DFT results

At the derived from AFQMC on cohesion (with the RPA's size correction) level, CaIrO3-type Al2O3 in Cmcm shows a correlation contribution to the cohesive energy of 1.96 eV per atom.